DFT results

SrRhZn3 in P4/nmm, tetragonal, Zn_i migration, path: the easiest that leads in all three directions by r2SCAN on a learned potential's paths → migration energy for three-dimensional diffusion 1.08 eV
A15 trivanadium silicide in Pm-3n, cubic, vanadium vacancy diffusion, path: the easiest that leads in all three directions by r2SCAN on a learned potential's paths → migration energy for three-dimensional diffusion 1.72 eV
YPt2B in P6222, hexagonal, Pt vacancy diffusion, path: the easiest that leads in all three directions by r2SCAN on a learned potential's paths → migration energy for three-dimensional diffusion 2.94 eV